DFT (PBEsol) predicts that monoclinic Hf1 Mo2 N4 Zr1 in Cm has a unit-cell volume of 339.1 Å³ and a number of formula units Z of 4. r2SCAN meta-GGA predicts that orthorhombic Hg1 S3 Sn1 in C2221 has a unit-cell volume of 545.4 Å³ and a number of formula units Z of 4. WC gives orthorhombic ordered Mg0.2Hg0.2Zn0.6Te in Imm2 a unit-cell volume of 602.3 Å³ and a number of atoms in the cell of 20. DFT (PBEsol) gives rock-salt MgO a unit-cell volume (8 atoms) of 75.11 Å³. MACE-MPA-0 (machine-learned potential) gives monoclinic Ag1 Cu1 In1 Te3 in Cm a unit-cell volume (Z = 2) of 381.5 Å³ and a volume per atom of 31.80 Å³. DFT (PBEsol) gives PbSnSTe in P2/m a unit-cell volume of 224.7 Å³ and a number of atoms in the cell of 8. r2SCAN meta-GGA predicts that hexagonal Pb3 Se1 Zr5 in P63/mcm has a unit-cell volume (18 atoms) of 402.3 Å³. DFT (PBEsol) predicts that triclinic Cs1 H5 O8 P2 in P-1 has a unit-cell volume of 390.2 Å³, a number of formula units Z of 2 and a volume per atom of 12.19 Å³. DFT-LDA predicts that monoclinic ordered Sn0.4Ge0.6Se0.4S0.6 in Cm has a unit-cell volume (20 atoms) of 437.1 Å³ and a volume per atom of 21.86 Å³. HSE06 hybrid DFT predicts that orthorhombic Cu2 S1 Sn1 Te2 in Imm2 has a unit-cell volume (12 atoms) of 309.9 Å³. rev-vdW-DF2 predicts that hexagonal antiperovskite Ba3NSb in P63/mmc has a unit-cell volume (Z = 2) of 340.3 Å³. DFT (PBEsol) predicts that orthorhombic Ir1 O5 W1 in Amm2 has a unit-cell volume (14 atoms) of 182.7 Å³. PET-OMAD-S (machine-learned potential) gives HfSi2N4 in Cc a unit-cell volume of 296.9 Å³ and a number of atoms in the cell of 28. r2SCAN meta-GGA gives orthorhombic As1 La2 P4 Sc3 in Imm2 a unit-cell volume of 458.8 Å³ and a number of atoms in the cell of 20. DFT-LDA gives orthorhombic Li3 P1 S2 Se2 in Fmm2 (remark: doubtful: it relaxed to a cell whose proportions differ from the given one's by over 8%) a unit-cell volume (Z = 4) of 572.9 Å³ and a volume per atom of 17.90 Å³. r2SCAN meta-GGA predicts that tetragonal Ag1 As3 Hg2 O12 Sr2 in I41/acd has a unit-cell volume (Z = 8) of 2254 Å³. r2SCAN meta-GGA gives tetragonal Al1 Nb2 Ti1 in P4/mmm a unit-cell volume (Z = 1) of 68.44 Å³. DFT (PBEsol) predicts that triclinic Ag1 Al4 Mg2 Pd3 in P1 has a unit-cell volume of 162.1 Å³ and a number of formula units Z of 1. PET-OMat-S (machine-learned potential) gives GeRhF6 in R-3 a unit-cell volume (hexagonal axes, 24 atoms) of 314.4 Å³. PW91 predicts that tetragonal F4 K2 Pd1 in I4/mmm has a unit-cell volume of 249.6 Å³, a number of atoms in the cell of 14 and a volume per atom of 17.83 Å³. HSE06 hybrid DFT gives monoclinic Ag1 O7 Sc1 V2 in C2 a unit-cell volume (Z = 2) of 304.6 Å³. Stillinger-Weber (force field) gives zinc-blende ZnSe in F-43m a unit-cell volume (Z = 4) of 182.2 Å³. r2SCAN meta-GGA predicts that Li2InBTe4 in I-4 has a unit-cell volume (16 atoms) of 456.5 Å³. DFT (PBE) gives Ni2GeSi in Pmm2 a unit-cell volume of 55.17 Å³ and a number of formula units Z of 1. r2SCAN meta-GGA predicts that triclinic Fe3 Ir6 Rh2 in P-1 has a unit-cell volume (Z = 1) of 150.3 Å³. DFT (PBE) predicts that NbReSi4 in C2/m has a unit-cell volume of 166.5 Å³, a number of formula units Z of 2 and a volume per atom of 13.88 Å³. r2SCAN meta-GGA predicts that cubic Co1 Cu1 Ga1 Ti1 in F-43m has a unit-cell volume (16 atoms) of 206.4 Å³. r²SCAN+rVV10 predicts that rhombohedral Cr1 Cu1 Se2 in R3m has a unit-cell volume (hexagonal axes, 12 atoms) of 226.0 Å³ and a volume per atom of 18.83 Å³. DFT (PBEsol) gives tetragonal Fe1 Mg1 Pd6 in P4/mmm a unit-cell volume of 115.2 Å³ and a number of atoms in the cell of 8. r²SCAN+U predicts that triclinic Fe11 Mn13 O32 in P-1 has a unit-cell volume of 623.3 Å³ and a number of atoms in the cell of 56. r²SCAN+SOC gives K2SeI4 in I4/mmm a unit-cell volume (14 atoms) of 611.7 Å³ and a volume per atom of 43.70 Å³. DFT (PBE) gives trigonal Ir1 Mg1 Sn3 in P3121 a unit-cell volume (15 atoms) of 346.6 Å³ and a volume per atom of 23.11 Å³.